First-principles data

trigonal Mg3Sb2(0001) deposited on cubic GaAs(111)A, lattice match 3 by r2SCAN+rVV10 with HSE06 band edges -> valence band offset E_v(Mg3Sb2) − E_v(GaAs) -0.185 eV, conduction band offset E_c(Mg3Sb2) − E_c(GaAs) -0.973 eV
R-3m RbDyO2(0001) on R3m InSe(0001) by r2SCAN+rVV10 with HSE06 band edges (remark: 4f levels left out) -> valence band offset E_v(RbDyO2) − E_v(InSe) 0.78 eV, conduction band offset E_c(RbDyO2) − E_c(InSe) 4.69 eV
cubic perovskite KMgH3(110) deposited on cubic Ge(110) by r2SCAN+rVV10 with HSE06 band edges -> valence band offset E_v(KMgH3) − E_v(Ge) -3.39 eV, conduction band offset E_c(KMgH3) − E_c(Ge) -0.442 eV
tetragonal CuAlS2(101) deposited on tetragonal Zr3GeO8(103) by r2SCAN+rVV10 with HSE06 band edges -> valence band offset E_v(CuAlS2) − E_v(Zr3GeO8) 2.41 eV, conduction band offset E_c(CuAlS2) − E_c(Zr3GeO8) -0.17 eV
tetragonal AlGaAs2(100) [zincblende (110)] deposited on cubic AlP(110) by hybrid DFT (HSE06) (remark: not checked against measurements) -> valence band offset E_v(AlGaAs2) − E_v(AlP) 0.88 eV, conduction band offset E_c(AlGaAs2) − E_c(AlP) 0.39 eV
cubic SrO(100) deposited on cubic PbS(100) by r2SCAN+rVV10 with HSE06 band edges -> valence band offset E_v(SrO) − E_v(PbS) -2.08 eV, conduction band offset E_c(SrO) − E_c(PbS) 2.25 eV
monoclinic Bi2O3(10-1) deposited on cubic Si(100) by r2SCAN+rVV10 with HSE06 band edges -> valence band offset E_v(Bi2O3) − E_v(Si) -1.55 eV
P42/m PdS(001) on P-4m2 HgCdTe2(001) [zincblende (100)] by r2SCAN+rVV10 with HSE06 band edges -> valence band offset E_v(PdS) − E_v(HgCdTe2) -0.29 eV, conduction band offset E_c(PdS) − E_c(HgCdTe2) 0.16 eV
orthorhombic BaI2(101) deposited on cubic CdS(110) by r2SCAN+rVV10 with HSE06 band edges -> valence band offset E_v(BaI2) − E_v(CdS) -0.29 eV, conduction band offset E_c(BaI2) − E_c(CdS) 1.49 eV
F-43m AlSb(110) on Pnma MoO3(100) by r2SCAN+rVV10 with HSE06 band edges -> valence band offset E_v(AlSb) − E_v(MoO3) 2.14 eV, conduction band offset E_c(AlSb) − E_c(MoO3) 0.49 eV
tetragonal SrO2(001) deposited on pyrochlore Lu2Sn2O7(110) by r2SCAN+rVV10 with HSE06 band edges -> valence band offset E_v(SrO2) − E_v(Lu2Sn2O7) 0.84 eV, conduction band offset E_c(SrO2) − E_c(Lu2Sn2O7) 1.09 eV
rhombohedral Ca2PI(10-14) deposited on rhombohedral BaSiF6(11-20) by r2SCAN+rVV10 with HSE06 band edges -> valence band offset E_v(Ca2PI) − E_v(BaSiF6) 6.25 eV, conduction band offset E_c(Ca2PI) − E_c(BaSiF6) -1.74 eV
stannite-type Cu2CdGeTe4(110) deposited on trigonal Hf2N2S(01-11) by r2SCAN+rVV10 with HSE06 band edges -> valence band offset E_v(Cu2CdGeTe4) − E_v(Hf2N2S) 0.48 eV, conduction band offset E_c(Cu2CdGeTe4) − E_c(Hf2N2S) -0.75 eV
B1 LiF(100) deposited on cubic HgF2(100) by r2SCAN+rVV10 with HSE06 band edges -> valence band offset E_v(LiF) − E_v(HgF2) -0.762 eV, conduction band offset E_c(LiF) − E_c(HgF2) 8.60 eV
Fm-3m ZrO2(111) on Pnnm RuAs2(010) by r2SCAN+rVV10 with HSE06 band edges -> valence band offset E_v(ZrO2) − E_v(RuAs2) -2.10 eV, conduction band offset E_c(ZrO2) − E_c(RuAs2) 1.90 eV
trigonal AgScSe2(10-12) deposited on rhombohedral LaCuO2(11-20), lattice match 2 by r2SCAN+rVV10 with HSE06 band edges -> valence band offset E_v(AgScSe2) − E_v(LaCuO2) 1.65 eV, conduction band offset E_c(AgScSe2) − E_c(LaCuO2) -0.812 eV
cubic BaSnO3(100) deposited on B1 LiF(100) by r2SCAN+rVV10 with HSE06 band edges -> valence band offset E_v(BaSnO3) − E_v(LiF) 2.83 eV, conduction band offset E_c(BaSnO3) − E_c(LiF) -6.43 eV
R-3m Cs2O(0001) on R3c BaB2O4(11-20) by r2SCAN+rVV10 with HSE06 band edges -> valence band offset E_v(Cs2O) − E_v(BaB2O4) 3.02 eV, conduction band offset E_c(Cs2O) − E_c(BaB2O4) -1.44 eV
tetragonal InGaP2(112) [zincblende (110)] deposited on rhombohedral RbLaSe2(10-14) by r2SCAN+rVV10 with HSE06 band edges -> valence band offset E_v(InGaP2) − E_v(RbLaSe2) 0.68 eV, conduction band offset E_c(InGaP2) − E_c(RbLaSe2) -0.41 eV
F-43m InP(110) on Aea2 Si2CN4(100) by r2SCAN+rVV10 with HSE06 band edges -> valence band offset E_v(InP) − E_v(Si2CN4) 1.12 eV, conduction band offset E_c(InP) − E_c(Si2CN4) -3.27 eV
cubic BP(100) deposited on orthorhombic RuGa2(010) by r2SCAN+rVV10 with HSE06 band edges -> valence band offset E_v(BP) − E_v(RuGa2) -0.867 eV, conduction band offset E_c(BP) − E_c(RuGa2) 0.494 eV
half-Heusler NdPdBi(110) deposited on cubic GaAs(110) by r2SCAN+rVV10 with HSE06 band edges (remark: 4f levels left out) -> valence band offset E_v(NdPdBi) − E_v(GaAs) 0.421 eV, conduction band offset E_c(NdPdBi) − E_c(GaAs) -0.672 eV
cubic SrTe(100) deposited on tetragonal LuVO4(110) by r2SCAN+rVV10 with HSE06 band edges -> valence band offset E_v(SrTe) − E_v(LuVO4) 3.93 eV, conduction band offset E_c(SrTe) − E_c(LuVO4) 1.71 eV
Cmcm SnSe(010) on Pm-3m BaSnO3(110), fit 3 by r2SCAN+rVV10 with HSE06 band edges -> valence band offset E_v(SnSe) − E_v(BaSnO3) 3.07 eV, conduction band offset E_c(SnSe) − E_c(BaSnO3) 0.970 eV